r2SCAN with HSE06 band edges run on Pt2Si/Si(001) metal-semiconductor junction, with segregated C (remark: this method failed its lab check) finished: barrier height ΦBn = 0.58 eV, barrier height ΦBp = 0.54 eV
r2SCAN run on Ti3IrO (No. 63) finished: bare conduction-electron plasma energy Ep = 3.24 eV, unscreened plasma energy (minimum over polarisation directions) = 2.84 eV, energy of the lowest-lying plasmon = 14.59 eV, total solar absorptance of an opaque surface = 43 %, visible light transmission (VLT) through a 10 nm film = 22 %, hyperbolic window width = 0.00 eV
r2SCAN with HSE06 band edges run on β-Si3N4, Si self-interstitial, in the growth regime where the defect forms most readily (remark: further charges may be stable) finished: defect formation energy E^f for a mid-gap Fermi level = 6.13 eV
r2SCAN run on La2Zn3Ga5 (No. 72) finished: imaginary part of the interband dielectric function at 3 eV = 19, imaginary part of the interband dielectric function at 5 eV = 6.9
SevenNet-l3i5 (machine-learned potential) run on LaPdAgGa2 (I-4m2) finished: V/N = 20.7 A^3/atom
r2SCAN + SOC run on BaSb2 (P21/m) (remark: The undoped crystal's own electrons and holes change the coefficient by 10 μV/K or more up to 10²⁰ per cm³ at 300 K, up to 10²⁰ at 600 K and up to 10²⁰ at 900 K, and the second set's often at heavier doping and lower temperature too. Those values, of which some even have their sign reversed, hang on the overlap, and on giving electrons and holes the same relaxation time. r2SCAN can close a real gap. HSE06 gives these bands no gap) finished: intrinsic Seebeck coefficient at room temperature with DOS scattering = 21 uV/K, intrinsic Seebeck coefficient at 600 K with DOS scattering = 27 uV/K, intrinsic Seebeck coefficient at 900 K with DOS scattering = 25 uV/K
HSE06 run on In2GaSb3 (Imm2) finished: computed Eg (direct) = 0.336 eV
r2SCAN run on ordered Cd0.2Zn0.8S (No. 156) finished: maximum Pockels coefficient r_max = 2.12 pm/V, (n³r)_max = 27.8 pm/V, maximum electro-optic figure of merit n³r/ε (ε along the field) = 3.14 pm/V
HSE06 run on pyrite-type CdS2 (Pa-3) finished: computed direct band gap = 2.50 eV, computed electronic band gap Eg with SOC included = 2.21 eV
LDA run on Hf2Nb2CN3 (P4/mmm) finished: D(E) averaged from about 0.2 eV below to about 0.2 eV above EF = 0.406 states/eV per atom
r2SCAN run on TiPdB (No. 63) finished: mean interband ε″ (800–2500 nm) = 23
HSE06 + SOC run on Ga2SeS2 (No. 44), free holes finished: thermoelectric power at 900 K and a carrier density of 1e+18 cm⁻³ = 698 uV/K, thermoelectric power at 900 K and a carrier density of 1e+19 cm⁻³ = 500 uV/K, thermoelectric power at 900 K and a carrier density of 1e+20 cm⁻³ = 304 uV/K, thermoelectric power at 900 K and a carrier density of 1e+21 cm⁻³ = 122 uV/K
r2SCAN+rVV10 shifted to the HSE06 gap run on C6H18SSi2 (C2/c) finished: n (λ = 589 nm, E nearly ⊥ ab) = 1.61, n (E ∥ b, λ = 589 nm) = 1.64, RI at 589 nm (vibration direction 5° from a) = 1.68
HSE06 + SOC run on Na2CrO4 (Cmcm), electrons finished: thermoelectric power at 600 K and a carrier density of 1e+18 cm⁻³ = -799 uV/K, thermoelectric power at 600 K and a carrier density of 1e+19 cm⁻³ = -600 uV/K, thermoelectric power at 600 K and a carrier density of 1e+20 cm⁻³ = -402 uV/K, thermoelectric power at 600 K and a carrier density of 1e+21 cm⁻³ = -209 uV/K
PBEsol run on LiTi2V3O12 (No. 63) finished: formation energy from the elements = -2.59 eV/atom
r2SCAN+U run on Cd2Mn3O8 (No. 12) finished: effective valence band density of states (300 K) = 1.5e+20 cm⁻³, splitting between the top valence band and the next same-spin band = 0.15 eV, energy separation between the spin-up and spin-down valence-band maxima = 0.34 eV
r2SCAN+rVV10 with HSE06 band edges run on C4H2Cl2N4O2 (No. 15), missing N atom, Wyckoff position 8f (0.15, 0.16, 0.02), chemical potentials set by the host's decomposition products finished: defect formation energy E^f for a mid-gap Fermi level = 1.22 eV
r2SCAN run on Na2YNpO6 (P21/c) finished: computed lowest direct energy gap with spin–orbit effects = 1.15 eV
r2SCAN run on Pt2Ga3 (No. 164), (01-11) surface, top layer Ga, then Pt finished: surface relaxation Δz of the outer Ga atoms (relative to the slab center, outward positive) = -0.37 Å
r2SCAN run on CuZnAs2O7 (No. 14) finished: elastic constant C11 = 223 GPa, elastic constant C12 = 118 GPa, elastic constant C13 = 76.3 GPa, elastic constant C22 = 214 GPa, elastic constant C23 = 89.4 GPa, elastic constant C33 = 120 GPa
G0W0 with spin-orbit coupling run on Bi2GeS4 (No. 166) finished: computed band gap = 0.61 eV
r2SCAN run on Sr2Ag3Ga5 (No. 115) finished: number of electrons in occupied 4d states per Ag atom = 9.8, barycentre of the filled part of the Ag 4d band referenced to the Fermi energy = -5.16 eV, number of electrons in occupied 4s states per Ga atom = 1.2, barycentre of the filled part of the Ga 4s band referenced to the Fermi energy = -6.20 eV, number of electrons in occupied 4p states per Ga atom = 2.4, barycentre of the filled part of the Ga 4p band referenced to the Fermi energy = -2.97 eV
r2SCAN shifted to the HSE06 gap + SOC run on CsIF6 (No. 148) finished: long-wavelength refractive index = 1.65, high-frequency relative permittivity = 2.73, real part of the complex refractive index at 589 nm = 1.69, Δn(λ → ∞) = 0.011, birefringence at 589 nm = 0.008, νd = 25
r2SCAN run on KBaAmWO6 (No. 216) finished: opposite-spin valence band edge below the VBM = 2.19 eV, CBM offset between the two spin channels = 0.68 eV
r2SCAN run on BaAl2SiS6 (No. 1), at 600 kelvin finished: phonon thermal conductivity = 0.75 W m-1 K-1, isotopically pure lattice thermal conductivity = 0.76 W m-1 K-1, lattice thermal conductivity κL for 100 nm grains = 0.69 W m-1 K-1, lattice component of thermal diffusivity = 0.44 mm²/s, heat capacity at constant volume (Cv) = 1.71 MJ/(m³ K), anharmonic phonon line width in % of frequency (heat-capacity-weighted average) = 4.9
r2SCAN run on Ca2Au3Al4Sn (No. 115) finished: Ca 3d partial density of states at the Fermi level per eV per Ca atom = 0.39, Au 5d partial density of states at the Fermi level per eV per Au atom = 0.082, Al 3p partial density of states at the Fermi level per eV per Al atom = 0.43, Sn 5s partial density of states at the Fermi level per eV per Sn atom = 0.050, Sn 5p partial density of states at the Fermi level per eV per Sn atom = 0.25
r2SCAN+rVV10 run on C6H5N2Cl (No. 2) finished: elastic constant C11 = 22.2 GPa, elastic constant C12 = 11.2 GPa, elastic constant C13 = 12.8 GPa, elastic constant C22 = 16.8 GPa, elastic constant C23 = 11.6 GPa, elastic constant C33 = 25.8 GPa
r2SCAN + SOC run on (H3O)HSO4 (No. 14) finished: electronic band gap at the r2SCAN+SOC level = 6.64 eV
r2SCAN+rVV10 with HSE06 band edges run on Li3TlTiS4 (No. 215), missing Ti atom (remark: further charges may be stable) finished: trap level Et − Ev (2+/1+) = 1.46 eV, trap depth Ec − Et (2+/1+) = 2.14 eV, trap level Et − Ev (1+/0) = 1.54 eV, trap depth Ec − Et (1+/0) = 2.06 eV, trap level Et − Ev (0/2-) = 2.41 eV, trap depth Ec − Et (0/2-) = 1.20 eV
PBEsol run on ScInGaAlAs4 (Pm) finished: me* = 0.08 m_0
r2SCAN run on V2FeCo (No. 123) finished: imaginary part of the interband dielectric function at 0.5 eV = 68, imaginary part of the interband dielectric function at 0.75 eV = 39, imaginary part of the interband dielectric function at 1 eV = 33, imaginary part of the interband dielectric function at 1.25 eV = 37, imaginary part of the interband dielectric function at 1.5 eV = 31, imaginary part of the interband dielectric function at 2 eV = 25
r2SCAN run on ordered In0.8Al0.2Sb (No. 160) finished: minimum optical phonon frequency ω_min at the Γ point (imaginary modes negative) = 27.05 cm-1